HSE06 hybrid DFT gives WRh₂ (#71) an average volume per atom of 14.2 A^3/atom.